First-principles data

wurtz-stannite Cu<sub>2</sub>MnSiSe<sub>4</sub> by r2SCAN -> upper bound on the polarization switching barrier 191 meV atom⁻¹, polar well depth ΔE per atom (upper bound) 191 meV atom⁻¹, ideal polarisation reversal field (upper limit) 61.8 MV/cm, nonpolar reference energy per atom above the polar state 191 meV atom⁻¹
HfZr<sub>3</sub>O<sub>8</sub> (P1) by r2SCAN -> upper bound on the polarization switching barrier 50.4 meV atom⁻¹, polar well depth ΔE per atom (upper bound) 39.2 meV atom⁻¹, ideal polarisation reversal field (upper limit) 60.7 MV/cm, nonpolar reference energy per atom above the polar state 45.0 meV atom⁻¹
Mg<sub>2</sub>InMoO<sub>6</sub> (P1) by r2SCAN+U -> upper bound on the polarization switching barrier 92.8 meV atom⁻¹